{"formula": "Mg2AlSbN4", "sg": "Pmn21", "xc": "DFT (r2SCAN)", "unit cell volume (16 atoms) [Å³]": 200.4}
{"formula": "BaAl2O4", "sg": "P6322", "xc": "hybrid DFT (HSE06)", "unit cell volume (14 atoms) [Å³]": 208.7}